HSE06 with independent particles, at 589 nm run on SrPbGeO4 (space group P212121), wavelength: 589 finished: refractive index at 589 nm, if that lies below the direct gap, on HSE06's bands = 1.96, birefringence at 589 nm, if that lies below the direct gap, on HSE06's bands = 0.010